compound & functional & remark & static dielectric constant \\
\hline
amorphous Ge22Sb14Sn5Se59 & r2SCAN & a learned potential made the glass & 19.244 \\